{"formula": "A15 Zr3Au", "xc": "HSE06", "lowest optical phonon at the zone centre (negative if imaginary) [cm⁻¹]": 91.28}
{"formula": "Rh6CuNiAl4", "sg": "I4/mmm", "case": "-2.25% biaxial strain parallel to (100), zero out-of-plane strain", "xc": "PBEsol", "lowest optical phonon at the zone centre (negative if imaginary) [cm⁻¹]": 72.22}